At the LDA level, Ga2Al2P3Sb in Cmm2, no. 35 shows a cell volume of 349.0 Å³ and a number of formula units Z of 2.

At the MACE-MPA-0 (machine-learned potential) level, ScCoRhSn in Pmmm, no. 47 shows a volume of the conventional unit cell of 63.65 Å³ and a number of formula units Z of 1.

According to MACE-MPA-0+D3(BJ) (machine-learned potential), Ba2TlO3Br in P4/nmm has a cell volume of 301.5 Å³ and a number of atoms in the cell of 14.

According to SevenNet-0 (machine-learned potential), MnSb in P63/mmc has a cell volume of 81.10 Å³ and a number of formula units Z of 2.

According to r²SCAN, SiBCP in P3m1, no. 156 has a unit cell volume of 44.96 Å³, a number of atoms in the cell of 4 and a volume per atom of 11.24 Å³.

At the r²SCAN level, Sc3AuAl3Si2 in P-62m, no. 189 shows a volume of the conventional unit cell of 156.8 Å³ and a number of atoms in the cell of 9.

According to PBEsol, Sr4CuCoN4 in C2/m has a cell volume (20 atoms) of 352.9 Å³.

According to r²SCAN, BaLaPd4GeSi3 in P4/mbm has a conventional cell volume of 796.4 Å³, a number of atoms in the cell of 40 and a volume per atom of 19.91 Å³.

According to vdW-DF-cx, Ti4MoIr3 in I4/mmm has a unit cell volume (16 atoms) of 236.2 Å³.

At the r²SCAN level, YBO3 in Cmcm shows a conventional cell volume (Z = 12) of 654.0 Å³.

According to non-SCC DFTB (tight binding), α-cristobalite silica in P4_32_12, no. 96 has a volume of the unit cell of 162.2 Å³ and a number of atoms in the cell of 12.

According to WC, hcp lanthanum in P6_3/mmc, no. 194 has a volume of the unit cell (2 atoms) of 69.40 Å³.

At the BEEF-vdW level, Hf2SnS4TeSe in Cm, no. 8 shows a cell volume V of 494.0 Å³ and a number of formula units Z of 2.

According to CHGNet 0.3.0 (machine-learned potential), PdCd in P4/mmm, no. 123 (remark: doubtful: it relaxed to a cell whose proportions differ from the given one's by over 8%) has a unit-cell volume of 35.40 Å³ and a number of formula units Z of 1.

At the LDA level, InAl2Sb3 in P3m1, no. 156 shows a volume of the unit cell of 180.5 Å³ and a number of atoms in the cell of 6.

According to optPBE-vdW, MgBeHg4S6 in Cm, no. 8 has a unit cell volume (24 atoms) of 573.9 Å³.

According to PBE, BaCuRuAs2 in I-4m2, no. 119 has a conventional cell volume of 215.9 Å³, a number of atoms in the cell of 10 and a volume per atom of 21.59 Å³.

At the BLYP level, KMgPO4 in P21/c shows a conventional cell volume of 877.6 Å³ and a number of formula units Z of 8.

At the r²SCAN+SOC level, La2PtAuZn4 in Amm2, no. 38 shows a unit cell volume of 321.4 Å³ and a number of formula units Z of 2.

According to PBE, ordered CdSe0.25Te0.75 in R3m, no. 160 has a volume of the unit cell (hexagonal axes) of 830.1 Å³, a number of atoms in the cell of 24 and a volume per atom of 34.59 Å³.

According to r²SCAN, Y3GaSe2 in C2/c, no. 15 has a unit cell volume of 593.2 Å³ and a number of atoms in the cell of 24.

According to PBEsol, B3N2P in I-4m2, no. 119 has a conventional cell volume (12 atoms) of 91.19 Å³.

According to rVV10, Th3Si2 in P4/mbm, no. 127 has a unit cell volume (Z = 2) of 263.5 Å³.

At the PBEsol level, ordered Sc0.5Ga0.5N in P3m1, no. 156 shows a cell volume (12 atoms) of 152.9 Å³.

At the r²SCAN level, FeRh5Ga4 in P4/mmm, no. 123 shows a unit cell volume (10 atoms) of 134.8 Å³.

At the r²SCAN level, Sm3Sc3Pd2Pt in P-62m shows a unit cell volume (9 atoms) of 210.9 Å³ and a volume per atom of 23.43 Å³.

According to PBEsol, lanthanum yttrium oxide in C2/m, no. 12 has a conventional cell volume (Z = 4) of 294.0 Å³.

At the r²SCAN+rVV10 level, Sr3P2H4 in R-3m, no. 166 shows a unit-cell volume (hexagonal axes) of 533.0 Å³ and a number of formula units Z of 3.

At the r²SCAN level, V5Ru6Ge in P2/m, no. 10 shows a unit cell volume of 161.0 Å³, a number of formula units Z of 1 and a volume per atom of 13.42 Å³.

According to MACE-MPA-0 (machine-learned potential), YBaCuFeO5 in P4mm, no. 99 (remark: doubtful: it relaxed to a cell whose proportions differ from the given one's by over 8%) has a unit-cell volume (Z = 1) of 123.7 Å³.

At the GFN1-xTB (tight binding) level, GaAl4P4As in R3m, no. 160 shows a conventional cell volume (hexagonal axes) of 648.9 Å³ and a number of formula units Z of 3.

At the HSE06 level, MgLa2Zn in Fm-3m, no. 225 shows a unit cell volume of 464.2 Å³ and a number of formula units Z of 4.